Sc2SrF8 in C2/m
functional: DFT-r2SCAN
band center of the strongest IR absorption: 315 cm-1
IR intensity of the most intense mode: 1047 km/mol
summed IR intensity ΣI_IR: 4185 km/mol
wavenumber of the highest-lying longitudinal polar phonon: 574 cm-1

Y2Na2B2TeO10 in P21/c
functional: DFT-r2SCAN
band center of the strongest IR absorption: 1377 cm-1
IR intensity of the most intense mode: 2839 km/mol
summed IR intensity ΣI_IR: 13022 km/mol
wavenumber of the highest-lying longitudinal polar phonon: 1463 cm-1

alpha-iodic acid
functional: r2SCAN+rVV10 and r2SCAN
band center of the strongest IR absorption: 3121 cm-1
IR intensity of the most intense mode: 1957 km/mol
summed IR intensity ΣI_IR: 5140 km/mol
wavenumber of the highest-lying longitudinal polar phonon: 3182 cm-1

In5Ba2As5 in Pnma
functional: r2SCAN+rVV10 and r2SCAN
band center of the strongest IR absorption: 169 cm-1
IR intensity of the most intense mode: 848 km/mol
summed IR intensity ΣI_IR: 3370 km/mol
wavenumber of the highest-lying longitudinal polar phonon: 216 cm-1